Computed values

LuTiO3 (Cc) by HSE => calculated least direct gap 1.66 eV
CuGaSnS4 (I-4) by r²SCAN => calculated least direct gap 1.29 eV, calculated band gap with spin-orbit coupling 1.27 eV